Calculated properties

When orthorhombic Mo1 W1 in Cmme is calculated with r²SCAN, the volume of the conventional unit cell is 126.7 Å³ and the number of formula units Z is 4. When rhombohedral LN in R3c is calculated with RPBE, the conventional cell volume (hexagonal axes, 30 atoms) is 339.0 Å³. We ran PBE+D3 on FeSb2O4 in P42/mbc (remark: D3 may have made this false) and found that its conventional cell volume is 445.2 Å³ and its number of formula units Z is 4. When monoclinic Au1 Pd3 Ta4 in Pm is calculated with HSE06, the unit cell volume is 133.9 Å³ and the number of atoms in the cell is 8. We ran PET-MAD-S 1.6 (machine-learned potential) on tetragonal As1 F1 La1 Rh1 in P4/nmm and found that its unit cell volume is 141.4 Å³, its number of formula units Z is 2 and its volume per atom is 17.67 Å³. When Heusler Ni<sub>2</sub>MnIn is calculated with AM05, the unit cell volume (16 atoms) is 213.8 Å³. When WO3 in P4/nmm is calculated with LDA, the conventional cell volume is 109.1 Å³ and the number of formula units Z is 2. We ran PBEsol on tetragonal Ag2 In1 Sc3 in P4/mmm and found that its unit cell volume is 120.8 Å³ and its number of formula units Z is 1. When MgHg2S3 in Imm2 is calculated with PBE0, the volume of the unit cell (12 atoms) is 297.1 Å³. When hexagonal Mo2 Ni1 Ru3 in P-6m2 is calculated with PBEsol, the conventional cell volume (6 atoms) is 81.68 Å³ and the volume per atom is 13.61 Å³. We ran PET-OMat-S (machine-learned potential) on monoclinic Ca2 Ni2 Zn1 in C2/m and found that its volume of the unit cell (Z = 2) is 192.2 Å³. We ran HSE06 on monoclinic Ag3 In5 in Cm and found that its volume of the unit cell (16 atoms) is 363.3 Å³ and its volume per atom is 22.71 Å³. We ran HSE06 on monoclinic Ga3 In1 N4 in Cm and found that its conventional cell volume is 197.4 Å³ and its number of formula units Z is 2. We ran SevenNet-0 (machine-learned potential) on Co5InAl4 in P4/mmm and found that its conventional cell volume (10 atoms) is 123.3 Å³. We ran PET-OMAD-S (machine-learned potential) on cubic C1 Hf1 N3 Ta3 in Pm-3m and found that its unit cell volume is 86.11 Å³, its number of formula units Z is 1 and its volume per atom is 10.76 Å³. When RuIr in P-3m1 is calculated with PBE, the cell volume (4 atoms) is 56.62 Å³ and the volume per atom is 14.15 Å³. When orthorhombic Sn1 Sr3 in Pnma is calculated with r²SCAN, the conventional cell volume (16 atoms) is 685.4 Å³ and the volume per atom is 42.84 Å³. We ran r²SCAN on Hf6CN5 in C2/m and found that its unit cell volume (24 atoms) is 279.5 Å³. When Ti2SiGe in C2/m is calculated with r²SCAN, the unit cell volume is 122.2 Å³, the number of formula units Z is 2 and the volume per atom is 15.28 Å³. We ran r2SCAN+U on orthorhombic cobaltous arsenate (Co<sub>3</sub>(AsO<sub>4</sub>)<sub>2</sub>) in Cmce and found that its cell volume V is 567.3 Å³ and its number of atoms in the cell is 52. We ran vdW-DF-cx on Li4CaZnSn2 in R-3m and found that its volume of the unit cell (hexagonal axes, Z = 3) is 466.0 Å³ and its volume per atom is 19.42 Å³. When monoclinic lithium orthoantimonate (Li<sub>3</sub>SbO<sub>4</sub>) in P2/c is calculated with PBEsol, the volume of the conventional unit cell is 151.5 Å³, the number of atoms in the cell is 16 and the volume per atom is 9.471 Å³. We ran PET-OMAD-S (machine-learned potential) on triclinic Ag2 S3 Se1 Si1 Sr1 in P1 and found that its conventional cell volume (8 atoms) is 174.9 Å³. When rhombohedral N2 Ti4 Zn1 in R-3m is calculated with r²SCAN, the unit-cell volume (hexagonal axes) is 266.1 Å³ and the number of atoms in the cell is 21.